Computed values

Ta2Sc7RbB16O2 (R-3m, No. 166)
functional: r2SCAN+rVV10
fractional area of the dominant set of symmetry-equivalent faces on the Wulff polyhedron: 77 %
elongation of the Wulff shape: 1
ΔE_f (5 nm particle): -1.039 eV/atom